rhombohedral AtLi7N2 (space group R3m) was studied in r2SCAN meta-GGA, where its minimum Li–N interatomic distance equals 1.97 Å, its nearest-neighbour spacing d(Li–Li) equals 2.06 Å and its minimum Li–At interatomic distance equals 2.86 Å.

Within HSE06 with spin–orbit coupling, tetragonal BCuHg2S4 (space group I-4) is found to have a Seebeck coefficient S_a of the undoped material at 900 K of -524 μV K⁻¹ and a c-axis Seebeck coefficient α_c (undoped, T = 900 K) of -323 μV K⁻¹.

Neutral antisite germanium on the aluminum sublattice in trigonal Al3Ge2La3Rh (space group P31m) (cell size N_atoms = 27) was studied in vdW-DF2, where its DOS within ~0.4 eV of E_F equals 0.471 states/eV per atom.

tetragonal Al6TiW (space group P4/mmm) was studied in r2SCAN meta-GGA, where its formation energy from the elements equals -0.32 eV atom⁻¹.